Simulation summary

At the r2SCAN and r2SCAN+rVV10 level, BaAgAs (space group P$\bar{6}$m2) shows a clamped-ion dielectric permittivity ε(∞) of 12.6, an ε$_{ionic}$ of 9.07, a refr. index of 3.56, a birefringence of 0.984, a normal-incidence reflectance below the band gap of 0.315 and an optical polarizability of 15.6 Å³ per formula unit.